| compound | space group | theory | bulk modulus [GPa] | lab value |
|---|---|---|---|---|
| LuPtAs | P63/mmc, No. 194 | r2SCAN | 128 | - |
| Sr7Ga16CrTe16Se16 | P2 | r2SCAN | 28 | - |
| Ca2FeAlO5 | Ima2 | r2SCAN+U | 142 | - |
| Ba4SeSTe2 | Pmm2 | PBEsol | 37 | - |
| Li3MnAl2NbO7 | R3m, No. 160 | r2SCAN+U | 150 | - |
| YFe2GeC | Cmcm | r2SCAN | 136 | - |
| C9H11BrN2O3 | P-1 | r2SCAN+rVV10 | 15 | - |
| Ga (gallium) | Cmcm, No. 63 | r2SCAN | 62 | Ga (pseudotetragonal, Cmce): bulk modulus = 56.9 GPa (273 K) |
| AgCuHgSiS4 | I-4, No. 82 | r2SCAN | 72 | - |
| K2Cu3As4O12 | C2/m | r2SCAN | 49 | - |
| ZrPd2Pt5 | I4/mmm, No. 139 | r2SCAN | 224 | - |
| Cs4RbAuO2Te | P4/mmm, No. 123 | PBEsol | 21 | - |
| CsNaCaI3Br | Pmc21, No. 26 | r2SCAN | 15 | - |
| PtAu | P4/mmm, No. 123 | MACE-MPA-0 (machine-learned potential) | 175 | - |
| LuCoIn5 | P4/mmm | HSE06 | 77 | - |
| rock-salt ytterbium monosulfide | - | r2SCANh | 61 | bulk modulus = 72 GPa |
| ThReB4 | Cmmm, No. 65 | r2SCAN+rVV10 | 249 | - |
| TaCo47Ga16 | Fmm2, No. 42 | r2SCAN | 181 | - |
| Cs2TlAlCl6 | Fm-3m, No. 225 | HSE06 | 20 | - |
| Ba2MgH6 | P-3m1 | r2SCAN+rVV10 | 42 | - |
| FeO (iron(II) oxide) | P21/c, No. 14 | r2SCAN | 167 | FeO (wüstite, Fm-3m): bulk modulus = 153 GPa (298 K, isothermal, K' fixed at 4) |
| Sc7Se8 | Fm-3m | r2SCAN | 78 | - |
| YMnTe3 | P21/m, No. 11 | r2SCAN+rVV10 | 52 | - |
| Ti3Ni2Rh2 | C2/m, No. 12 | r2SCAN | 191 | - |
| SrLa2Ag3Au3 | P-62m | PET-OMat-S (machine-learned potential) | 56 | - |
| Ba5Zn5In | P-6m2, No. 187 | r2SCAN | 25 | - |
| Ca2SnI3 | R-3m, No. 166 | r2SCAN+rVV10 | 17 | - |
| Ti3Ir3Al2 | P4/mmm, No. 123 | PBEsol | 197 | - |
| Pd8InAl2 | C2/m, No. 12 | r2SCAN | 163 | - |
| Sn2Pb5Si | R3m, No. 160 | PET-OMat-S (machine-learned potential) | 31 | - |
| ZnY2SiN4 | I-42m | SevenNet-0 (machine-learned potential) | 122 | - |
| La3ZnGa3Ge2 | P-62m, No. 189 | r2SCAN | 69 | - |